We ran Boltzmann equation in r2SCAN+rVV10, with Hg's mass set to 112.4 on rhombohedral HgZnSeS (#160) (temperature: 300, mass of: Hg, mass: 112.4) and found that its mean lattice thermal conductivity at 300 K by the Boltzmann equation in r2SCAN, with one element's mass changed is 1.80 W/(m K), its lattice thermal conductivity in its best direction at 300 K by the Boltzmann equation in r2SCAN, with one element's mass changed is 2.04 W/(m K), its lattice thermal conductivity in its worst direction at 300 K by the Boltzmann equation in r2SCAN, with one element's mass changed is 1.31 W/(m K), its ratio of the best direction's lattice thermal conductivity to the worst's at 300 K by the Boltzmann equation in r2SCAN, with one element's mass changed is 1.55, its mean lattice thermal conductivity with one isotope of each element at 300 K by the Boltzmann equation in r2SCAN, with one element's mass changed is 1.81 W/(m K) and its mean width of the phonons, as a share of their frequency, at 300 K by the Boltzmann equation in r2SCAN, with one element's mass changed is 5.26 %. When a Vac_Be center in cubic Cd3BeSe4 (#215) is calculated with HSE (remark: further charges may be stable), the transition level above valence band (+2/0) is 0.60 eV, the transition level below conduction band (+2/0) is 1.52 eV, the transition level above valence band (0/-2) is 0.74 eV and the transition level below conduction band (0/-2) is 1.39 eV. We ran r2SCAN with spin–orbit coupling on K3Sc2RhO6 (C2/m) and found that its valence spin splitting is 0.00 meV, its valence spin splitting coefficient α is 0.00 eV Å, its conduction spin splitting is 0.00 meV and its conduction spin splitting coefficient α is 0.00 eV Å. We ran r2SCAN+rVV10 with HSE06 band edges on a Sn_As center in monoclinic As2SeS2 (#14) (4e site (0.29, 0.67, 0.98)) and found that its zero phonon line (electron capture at charge 0) is 1.04 eV, its relaxation energy (electron capture at charge 0) is 0.25 eV, its mean phonon energy (electron capture at charge 0) is 28 meV, its lower bound on the Huang Rhys factor (electron capture at charge 0) is 8.9, its classical barrier to nonradiative capture (electron capture at charge 0) is 0.64 eV and its emission peak if radiative (electron capture at charge 0) is 0.79 eV. When orthorhombic Mg6Zn5Ga (#65) is calculated with r²SCAN, the resistivity times mean free path along worst axis is 9.87 ×10⁻¹⁶ Ω m². When orthorhombic CuTe is calculated with r2SCAN+rVV10, the elastic constant (C44) is 17.8 GPa, the elastic constant (C55) is 11.1 GPa and the elastic constant (C66) is 23.1 GPa. When Sr2In2O5 (C2/m) is calculated with GGA-PBEsol, the bulk modulus is 122 GPa. We ran r²SCAN on cubic Ba2Mg6PdZn (#225) and found that its mean Bader charge (Ba) is 0.95 e, its mean Bader charge (Mg) is 1.05 e, its mean Bader charge (Pd) is -4.57 e and its mean Bader charge (Zn) is -3.62 e.